* Ti3Cu2O [P4132], Ni substituting for Cu, 1 in 8: AM05 (remark: doubtful: it includes the strain energy of another functional's geometry) substitution energy -0.40 eV
* ZrCo3B2 [R-3m], substitutional titanium on the zirconium site (site 1 of 2), 1 in 6: PBEsol substitution energy 0.20 eV
* LaNiIn [P31m], substitutional cadmium on the indium site, 1 in 9: r2SCAN+SOC (remark: doubtful: it includes the strain energy of another functional's geometry) substitution energy 0.55 eV
* MgPd5 [R32], substitutional silver on the palladium site (next to 2 Mg and 10 Pd), 1 in 20: MACE-MPA-0 (machine-learned potential) substitution energy 0.12 eV
* stannite Cu2HgSiTe4, substitutional zinc on the silicon site, 1 in 4: PBEsol substitution energy -0.22 eV
* K3H2GeNO3 [P-1], substitutional antimony on the germanium site, 1 in 4: mBEEF (remark: doubtful: it includes the strain energy of another functional's geometry) substitution energy 2.49 eV
* CaCuSb [P63/mmc], substitutional bismuth on the calcium site, 1 in 8: HSE06 substitution energy 3.60 eV
* Al2B3As3Sb2 [C2], substitutional tin on the aluminum site (site 2 of 2), 1 in 10: r2SCAN substitution energy 1.97 eV
* TiPdSi [Pnma], substitutional gallium on the silicon site, 1 in 16: HSE06 (remark: doubtful: it includes the strain energy of another functional's geometry) substitution energy 1.02 eV
* In4Al4P5Sb3 [Pm], substitutional silicon on the phosphorus site (site 4 of 5), 1 in 10: r2SCAN (remark: doubtful) substitution energy 1.58 eV
* Mg8YZn4 [I4/mmm], substitutional cadmium on the magnesium site (14-fold site), 1 in 32: LDA (remark: doubtful: it includes the strain energy of another functional's geometry) substitution energy -0.18 eV
* cryolite-type Na3ScF6, substitutional titanium on the scandium site, 1 in 4: BLYP (remark: doubtful: it includes the strain energy of another functional's geometry) substitution energy 2.50 eV
* Zr3S2Se4, substitutional antimony on the selenium site (site 1 of 2) in a sheet, 1 in 12: r2SCAN+D3(BJ)-ATM (remark: doubtful) substitution energy 2.87 eV
* MoReS2Te2 [P3m1], Bi substituting for Re (site 1 of 2), 1 in 6: r2SCAN+D3(BJ) substitution energy 1.10 eV
* Cd2Hg2ZnS5 [F222], substitutional gallium on the mercury site, 1 in 6: r2SCAN+D3(BJ) substitution energy -0.41 eV
* TiCoSi [P-62m], Pt substituting for Si (next to 3 Co and 6 Ti), 1 in 9: HSE06 substitution energy 1.56 eV
* Cs2SnBr2Cl4 [I4/mmm], I substituting for Br, 1 in 8: PET-OMat-S (machine-learned potential) substitution energy 0.60 eV
* In3N2As [P3m1], substitutional tin on the indium site (site 1 of 6), 1 in 18: mBEEF (remark: doubtful: it includes the strain energy of another functional's geometry) substitution energy 0.27 eV
* L12 NbRu3 [Pm-3m], substitutional hafnium on the niobium site, 1 in 8: AM05 (remark: doubtful: it includes the strain energy of another functional's geometry) substitution energy -0.29 eV
* Rh2Ni2AsP [P4mm], substitutional platinum on the rhodium site (next to 1 P), 1 in 8: PET-MAD-S 1.6 (machine-learned potential) substitution energy 0.79 eV
* Mg2LaPt2 [P2/m], Ca substituting for Mg, 1 in 12: PBEsol substitution energy 0.58 eV
* Cu2CdGeS3Te [Cm], substitutional phosphorus on the sulfur site (site 1 of 2), 1 in 12: r2SCAN+D3(BJ)+SOC (remark: doubtful: it includes the strain energy of another functional's geometry) substitution energy 1.29 eV
* RbInAs [C2/m], Ge substituting for In, 1 in 12: PET-MAD-S 1.6 (machine-learned potential) substitution energy 0.95 eV
* Ca4Pd3Sb8 [P-4m2], Cd substituting for Pd (site 2 of 3), 1 in 6: mBEEF (remark: doubtful: it includes the strain energy of another functional's geometry) substitution energy 1.40 eV